Calculated properties

Boltzmann equation in PET-MAD, on a structure that the potential relaxed and DFT didn't gives tetragonal ZnBe4Se5 (I-4m2) (temperature: 300, grain: 20) a mean lattice thermal conductivity in grains of 20 nm at 300 K by the Boltzmann equation in a learned potential of 6.09 W/(m K).